DFT results

Hg3Zn2Te5 [Cm] by PET-OMat-S (machine-learned potential) => unit cell volume (20 atoms) 675.1 Å³
hexagonal AlPdGa [#187] by DFT-PBEsol => unit cell volume 45.59 Å³, number of formula units Z 1, volume per atom 15.20 Å³
triclinic Zn4BiAs2 [#1] by DFT-PBEsol => unit cell volume (14 atoms) 281.5 Å³
orthorhombic FeMnPdNi [#47] by DFT-PBE => unit cell volume 52.64 Å³, number of formula units Z 1, volume per atom 13.16 Å³
trigonal AcZrSbO6 [#163] by DFT-r2SCAN => unit cell volume 273.4 Å³, number of atoms in the cell 18, volume per atom 15.19 Å³
monoclinic Zr2SnPtS8 [#12] by GFN1-xTB (tight binding) (remark: doubtful: it relaxed to a cell whose proportions differ from the given one's by over 8%) => unit cell volume 456.8 Å³, number of atoms in the cell 24
Tc8GeSi [Amm2] by DFT-r2SCAN => unit cell volume (20 atoms) 280.8 Å³, volume per atom 14.04 Å³
orthorhombic CuGeON [#26] by r²SCAN+rVV10 => unit cell volume 103.5 Å³, number of atoms in the cell 8